EAM (force field) gives orthorhombic Co1 Pt2 [#71] a unit-cell volume of 81.52 Å³ and a number of formula units Z of 2.

HSE03 predicts that monoclinic In2 Mg1 Sr3 [#10] has a unit cell volume (Z = 1) of 208.5 Å³.